We ran GGA-PBEsol on LiCuSb [F-43m, no. 216] and found that its line resistivity at 8 nm linewidth and 300 K (square cross-section, spin-orbit effects included) is 19.9 μΩ cm.